When β-Al0.5Ga1.5O3/β-AlIn0.5Ga0.5O3 on β-Al0.25In0.25Ga1.5O3(010) is calculated with a dielectric-dependent hybrid + spin-orbit coupling, the electron barrier from the first layer into the second is -0.357 eV, the calculated first layer's gap is 5.315 eV and the calculated second layer's gap is 5.118 eV.
We ran HSE06 + spin-orbit coupling on the ZnSe0.8125S0.1875/Hg0.5625Zn0.375Mg0.0625S interface on GaAs(001) and found that its electron barrier from the first layer into the second is -1.132 eV, its hole barrier from the first layer into the second is 0.184 eV, its calculated first layer's gap is 2.399 eV and its calculated second layer's gap is 1.450 eV.
We ran HSE06 + spin-orbit coupling on the Cd0.8125Zn0.1875Se/Cd0.625Mg0.375S0.4375Se0.5625 interface on Zn0.25Cd0.75Se(001) and found that its electron barrier from the first layer into the second is 0.392 eV, its hole barrier from the first layer into the second is 0.405 eV, its calculated first layer's gap is 1.49 eV and its calculated second layer's gap is 2.29 eV.
When In0.125Al0.875As0.25Sb0.75/In0.0625Al0.4375Ga0.5Sb on InAs0.6875Sb0.3125(001) is calculated with HSE06 + spin-orbit coupling, the electron barrier from the first layer into the second is -0.007 eV, the hole barrier from the first layer into the second is -0.249 eV, the calculated first layer's gap is 1.231 eV and the calculated second layer's gap is 0.975 eV.